| composition | volume of the conventional unit cell [Å³], measured |
|---|---|
| CuRb2Cl4(H2O)2 (P42/mnm, 26 atoms per cell) | 465.6 |
| PbF2 (fluorite, Fm-3m, Z = 4) | 208 |
| Ni2ZrAl (Cu2MnAl type, Fm-3m, Z = 4) | 229.6 |
| Mo6Se8 (rhombohedral Chevrel phase, R-3, hexagonal axes, Z = 3) | 885.9 |